Ba3SrGe2O6 (P-3m1, trigonal), (10-10) biaxial strain, ε = -2%; HSE06 (remark: doubtful); mean electron mass 1.16 electron masses
AgMg2InTe4 (silver magnesium indium telluride) (I-42m, tetragonal); r2SCAN+rVV10, without spin-orbit coupling, over all directions; mean electron mass 0.18 electron masses
Cd4SSe2Te (Pmm2, orthorhombic); r²SCAN; mean electron mass 0.10 electron masses
LiLuPdSi (lithium lutetium palladium silicide) (F-43m, cubic); LDA (VWN); mean electron mass 0.42 electron masses
LaAlP2O6 (R-3m, rhombohedral), under 5 GPa; r²SCAN (remark: doubtful); mean electron mass 6.28 electron masses
CuAl3As2Se2 (P-4m2, tetragonal); PBEsol+U; mean electron mass 0.13 electron masses
BiCO3 (R-3m, rhombohedral); r2SCAN+rVV10; mean electron mass 0.42 electron masses
Sr2SnI6 (strontium tin iodide) (C2/m, monoclinic); rVV10; mean electron mass 0.69 electron masses
LiAgCaPbBr6 (R3); AM05; mean electron mass 0.86 electron masses
Ag2GaBSe4 (I-4); r²SCAN; mean electron mass 0.14 electron masses
Ca2BiGaO6 (calcium bismuth gallium oxide) (P21/c, monoclinic); r²SCAN; mean electron mass 0.64 electron masses
Ho3NSe3 (C2/c, monoclinic); r²SCAN; mean electron mass 0.54 electron masses
K2AgAlH6 (potassium silver aluminum hydride) (I4/mmm, tetragonal); r²SCAN; mean electron mass 1.20 electron masses
C14H10N2O9Zn (C2/c); r2SCAN+rVV10; mean electron mass 4.40 electron masses
CaCu3V4O12 (calcium copper vanadium oxide) (R-3, rhombohedral); HSE06; mean electron mass 1.00 electron masses
MoO2Br2 (molybdenum dibromide dioxide) (Pmm2, orthorhombic); r2SCAN+rVV10; mean electron mass 2.10 electron masses
Ag2In2SnS6 (silver indium tin sulfide) (C2/m, monoclinic); r²SCAN; mean electron mass 0.66 electron masses
skutterudite Sn3Ir2Te3 (R-3); r2SCAN+rVV10; mean electron mass 0.34 electron masses
(NH4)2ReF6 (P-3m1, trigonal); r2SCAN+rVV10; mean electron mass 32.00 electron masses
In2AlP2As (P3m1, trigonal), (0001) biaxial strain, ε = +0.8%; r²SCAN; mean electron mass 0.10 electron masses
YGaCl4 (yttrium gallium chloride) (C2/c, monoclinic); r2SCAN+rVV10; mean electron mass 1.50 electron masses
C8H5CoKO5 (C2/c, monoclinic); r2SCAN+rVV10; mean electron mass 15.00 electron masses
Bi3ScSe6 (P21/m); r2SCAN+rVV10; mean electron mass 0.50 electron masses
Ca2MgO3 (calcium magnesium oxide) (P-3m1, trigonal); PBEsol+D3(BJ); mean electron mass 0.64 electron masses